First-principles data

Q: What does r²SCAN+rVV10 give for Ca2GeS4 in Fddd?
A: The bulk/shear modulus ratio is 2.48, the longitudinal wave velocity is 5.41 km s⁻¹, the shear wave velocity is 2.77 km s⁻¹, the mean sound velocity v$_m$ is 3.10 km s⁻¹, the θ$_D$ is 317 K and the minimum lattice thermal conductivity κ$_{min}$ is 0.72 W/m-K.

Task: estimate the r²SCAN+rVV10 result for Rb$_4$KTl$_3$Cl$_8$ in R$\bar{3}$m, rhombohedral.
Answer: bulk/shear modulus ratio 2.57, longitudinal wave velocity 2.84 km s⁻¹, shear wave velocity 1.44 km s⁻¹, mean sound velocity v$_m$ 1.61 km s⁻¹, θ$_D$ 149 K and minimum lattice thermal conductivity κ$_{min}$ 0.31 W/m-K

Q: What does DFT (r2SCAN) give for ZrNbCo in Fmmm, orthorhombic (remark: metallic, and in good metals electrons carry most of the heat)?
A: The bulk/shear modulus ratio is 4.32, the longitudinal wave velocity is 5.15 km s⁻¹, the shear wave velocity is 2.17 km s⁻¹, the mean sound velocity v$_m$ is 2.45 km s⁻¹, the θ$_D$ is 286 K and the minimum lattice thermal conductivity κ$_{min}$ is 0.81 W/m-K.

Q: What does DFT (r2SCAN) give for Ag$_3$OF in C2/m, monoclinic?
A: The bulk/shear modulus ratio is 7.22, the longitudinal wave velocity is 3.39 km s⁻¹, the shear wave velocity is 1.16 km s⁻¹, the mean sound velocity v$_m$ is 1.32 km s⁻¹, the θ$_D$ is 159 K and the minimum lattice thermal conductivity κ$_{min}$ is 0.52 W/m-K.